Calculations on stillwellite-type BBaO5P with r2SCAN meta-GGA yield an average second-order on-site IFC of Ba atoms of 101 N/m, an average second-order on-site IFC of B atoms of 479 N/m, an average second-order on-site IFC of P atoms of 1035 N/m and an average second-order on-site IFC of O atoms of 370 N/m.

Calculations on Rb2Se2 in P-62m, #189 with r²SCAN+rVV10 yield an average second-order on-site IFC of Rb atoms of 32 N/m and an average second-order on-site IFC of Se atoms of 78 N/m.